Simulation summary

monoclinic Na$_{2}$InAsTe$_{4}$ (P2/m)
functional: r2SCAN+rVV10
volume of the conventional unit cell (Z = 1): 231.1 Å³
volume per atom: 28.89 Å³

cubic lanthanum copper oxide LaCuO$_{3}$ (Pm$\bar{3}$m)
functional: r2SCAN+SOC
unit cell volume: 56.66 Å³
number of atoms in the cell: 5
volume per atom: 11.33 Å³